First-principles data

- orthorhombic LiMgVO₄ (Cmcm): r²SCAN vib. entropy (50 K) 3.5 J/(mol K), vib. entropy (100 K) 19.6 J/(mol K), vib. entropy (200 K) 67.9 J/(mol K), vib. entropy (298 K) 112.7 J/(mol K), vib. entropy (600 K) 212.8 J/(mol K), vib. entropy (1000 K) 296.8 J/(mol K)
- rhombohedral Ni₂ScTaO₆ (R3): r2SCAN+U vib. entropy (50 K) 8 J/(mol K), vib. entropy (100 K) 37 J/(mol K), vib. entropy (200 K) 114 J/(mol K), vib. entropy (298 K) 182 J/(mol K), vib. entropy (600 K) 333 J/(mol K), vib. entropy (1000 K) 454 J/(mol K)
- tetragonal GdBi₂O₄Cl (P4/mmm): r²SCAN vib. entropy (50 K) 24.8 J/(mol K), vib. entropy (100 K) 74.4 J/(mol K), vib. entropy (200 K) 158.4 J/(mol K), vib. entropy (298 K) 222.4 J/(mol K), vib. entropy (600 K) 350.4 J/(mol K), vib. entropy (1000 K) 449.6 J/(mol K)
- tetragonal Ba₃CaF₈ (I4/mmm): r²SCAN vib. entropy (50 K) 30 J/(mol K), vib. entropy (100 K) 109 J/(mol K), vib. entropy (200 K) 256 J/(mol K), vib. entropy (298 K) 361 J/(mol K), vib. entropy (600 K) 562 J/(mol K), vib. entropy (1000 K) 713 J/(mol K)
- tetragonal Cs₂CaH₄ (I4/mmm): r²SCAN vib. entropy (50 K) 37.8 J/(mol K), vib. entropy (100 K) 77.7 J/(mol K), vib. entropy (200 K) 133.7 J/(mol K), vib. entropy (298 K) 177.1 J/(mol K), vib. entropy (600 K) 273.7 J/(mol K), vib. entropy (1000 K) 356.3 J/(mol K)
- monoclinic V(BF₄)₂ (C2/m): r2SCAN+U+rVV10 vib. entropy (50 K) 24 J/(mol K), vib. entropy (100 K) 68 J/(mol K), vib. entropy (200 K) 150 J/(mol K), vib. entropy (298 K) 216 J/(mol K), vib. entropy (600 K) 366 J/(mol K), vib. entropy (1000 K) 495 J/(mol K)
- trigonal AgRhTeO₆ (P-31c): r²SCAN vib. entropy (50 K) 15.3 J/(mol K), vib. entropy (100 K) 49.5 J/(mol K), vib. entropy (200 K) 120.6 J/(mol K), vib. entropy (298 K) 181.8 J/(mol K), vib. entropy (600 K) 316.8 J/(mol K), vib. entropy (1000 K) 426.6 J/(mol K)
- cubic TaMnCoGa (F-43m): r²SCAN vib. entropy (50 K) 4.8 J/(mol K), vib. entropy (100 K) 26.4 J/(mol K), vib. entropy (200 K) 73.6 J/(mol K), vib. entropy (298 K) 108.0 J/(mol K), vib. entropy (600 K) 174.4 J/(mol K), vib. entropy (1000 K) 224.8 J/(mol K)
- Cu2ScCrO4 (P-3m1): r2SCAN+U vib. entropy (50 K) 14.4 J/(mol K), vib. entropy (100 K) 45.6 J/(mol K), vib. entropy (200 K) 108.0 J/(mol K), vib. entropy (298 K) 162.4 J/(mol K), vib. entropy (600 K) 281.6 J/(mol K), vib. entropy (1000 K) 379.2 J/(mol K)
- kermesite (Sb₂OS₂): r2SCAN+rVV10 vib. entropy (50 K) 21.5 J/(mol K), vib. entropy (100 K) 56.5 J/(mol K), vib. entropy (200 K) 114.5 J/(mol K), vib. entropy (298 K) 156.5 J/(mol K), vib. entropy (600 K) 237.5 J/(mol K), vib. entropy (1000 K) 300.0 J/(mol K)
- hexagonal Pr₄NS₃Cl₃ (P6₃mc): r²SCAN vib. entropy (50 K) 51 J/(mol K), vib. entropy (100 K) 138 J/(mol K), vib. entropy (200 K) 278 J/(mol K), vib. entropy (298 K) 375 J/(mol K), vib. entropy (600 K) 558 J/(mol K), vib. entropy (1000 K) 696 J/(mol K)
- orthorhombic MgTa₂S₄ (Imm2): r²SCAN vib. entropy (50 K) 11.2 J/(mol K), vib. entropy (100 K) 44.1 J/(mol K), vib. entropy (200 K) 115.5 J/(mol K), vib. entropy (298 K) 172.9 J/(mol K), vib. entropy (600 K) 286.3 J/(mol K), vib. entropy (1000 K) 373.8 J/(mol K)